{"compound": "MgZnNi4O8", "space_group": "C2/m, monoclinic", "method": "r2SCAN+U", "net magnetic moment [μB/atom]": 0.0}
{"compound": "LiCu2Si", "space_group": "Fm-3m, cubic", "method": "r²SCAN", "net magnetic moment [μB/atom]": 0.0}
{"compound": "AlTa4Te4Se4", "space_group": "F-43m", "method": "r2SCAN+rVV10", "net magnetic moment [μB/atom]": 0.1}
{"compound": "Sc3MgN", "space_group": "Cm", "method": "r²SCAN", "net magnetic moment [μB/atom]": 0.3}
{"compound": "HfMnAu4", "space_group": "C2/m, monoclinic", "method": "HSE", "net magnetic moment [μB/atom]": 0.8}
{"compound": "MnAgAl2", "space_group": "P4/mmm, tetragonal", "method": "MS-B86bl", "net magnetic moment [μB/atom]": 0.6}
{"compound": "CaTiP2O6", "space_group": "P312, trigonal", "method": "r2SCAN+U", "net magnetic moment [μB/atom]": 0.0}
{"compound": "BaCrCuAs2", "space_group": "I-4m2", "method": "r²SCAN", "net magnetic moment [μB/atom]": 0.6}
{"compound": "SbTeI (antimony telluroiodide)", "space_group": "R-3, rhombohedral", "method": "HSE06+D3", "net magnetic moment [μB/atom]": 0.0}
{"compound": "Cs2NbBr4F2", "space_group": "C2/m, monoclinic", "method": "r2SCAN+rVV10", "net magnetic moment [μB/atom]": 0.0}
{"compound": "MnBO3", "space_group": "P-1, triclinic", "method": "r2SCAN+U", "net magnetic moment [μB/atom]": 0.8}
{"compound": "MnFe2Pt", "space_group": "R-3m, rhombohedral", "system": "using the MnFe2Ni cell parameters", "method": "r²SCAN", "net magnetic moment [μB/atom]": 2.3}
{"compound": "AcAlO3", "space_group": "Pm-3m", "method": "rev-vdW-DF2", "net magnetic moment [μB/atom]": 0.0}
{"compound": "V5Mo2Cr2", "space_group": "P-1, triclinic", "method": "r²SCAN", "net magnetic moment [μB/atom]": 0.0}
{"compound": "CuP2MoSe6", "space_group": "C2, monoclinic", "method": "vdW-DF", "net magnetic moment [μB/atom]": 0.3}
{"compound": "GaCr5Se8", "space_group": "F-43m, cubic", "method": "r²SCAN", "net magnetic moment [μB/atom]": 1.2}